Computed values

Q: What does r2SCAN give for InNi2O4 [Fd-3m]?
A: The unit cell volume (56 atoms) is 612.1 Å³.

Task: estimate the PBE result for LaY [P-6m2].
Answer: unit-cell volume 70.16 Å³ and number of atoms in the cell 2

Q: What does r²SCAN+U give for AsGaNiO5 [C2/c]?
A: The unit cell volume (Z = 4) is 364.5 Å³.

Q: What does PBEsol give for As2O7Zn2 [C2/c]?
A: The conventional cell volume is 547.2 Å³ and the number of formula units Z is 4.

Q: What does PBEsol give for O6Sr2WZn [I4/m]?
A: The volume of the conventional unit cell is 248.4 Å³ and the number of atoms in the cell is 20.

Task: estimate the PET-OMat-S+D3(BJ) (machine-learned potential) result for I2Mg [R-3m].
Answer: volume of the conventional unit cell (hexagonal axes) 301.9 Å³ and number of atoms in the cell 9

Task: estimate the HSE06 result for HgSe2Te4Zn5 [P3m1].
Answer: cell volume V 335.8 Å³ and number of formula units Z 1

Q: What does r²SCAN+rVV10 give for Ir3Si2Th [P6/mmm]?
A: The unit cell volume is 99.00 Å³ and the number of atoms in the cell is 6.

Q: What does r2SCAN give for Cu9Li5Ni6 [R-3m]?
A: The unit cell volume (hexagonal axes) is 675.0 Å³, the number of atoms in the cell is 60 and the volume per atom is 11.25 Å³.

Q: What does r²SCAN+rVV10 give for Ga3NTi2 [P-3m1]?
A: The volume of the unit cell (Z = 1) is 84.42 Å³.

Q: What does r²SCAN+U give for FeO11V3Zn2 [P-1]?
A: The unit-cell volume is 414.5 Å³ and the number of atoms in the cell is 34.

Task: estimate the rigid-ion Morse (force field) result for O2Ti [P63/mmc].
Answer: unit cell volume (Z = 4) 279.3 Å³ and volume per atom 23.27 Å³